Calculated properties

CsK(ClO4)2 [P21/m]; r²SCAN; density 2.94 g/cm³; energy above competing phases 30 meV/atom; cohesive energy 2.97 eV/atom